1. Mn3Fe2Si3 in P63/mcm, No. 193, (10-12) facet: DFT (r2SCAN) work function 4.5 eV